First-principles data

| crystal | symmetry | method | 5 nm particle formation energy from slabs optimized with a machine learning potential rather than DFT [eV/atom] |
|---|---|---|---|
| Ba2La2Zn13 | I4/mmm | r2SCAN+rVV10, with faces that a learned potential relaxed and DFT didn't | -0.126 |
| Pd9Se | P4/nmm | r2SCAN+rVV10, with faces that a learned potential relaxed and DFT didn't | 0.079 |